{"compound": "HgZn4S4Se", "space_group": "Imm2", "method": "PET-OMat-S (machine-learned potential)", "shear modulus (Hill average) [GPa]": 27.75, "Young's modulus (Hill average) [GPa]": 72.36, "Poisson's ratio (Hill average)": 0.304, "longitudinal speed of sound in a polycrystal [km/s]": 4.424, "transverse speed of sound in a polycrystal [km/s]": 2.349, "elastic Debye temperature [K]": 278.5}
{"compound": "UCo4Pb", "space_group": "F-43m", "method": "PET-OMat-S (machine-learned potential)", "shear modulus (Hill average) [GPa]": 39.08, "Young's modulus (Hill average) [GPa]": 107.4, "elastic constant C11 [GPa]": 172.5, "elastic constant C12 [GPa]": 126.0, "elastic constant C44 [GPa]": 55.34, "Poisson's ratio (Hill average)": 0.373}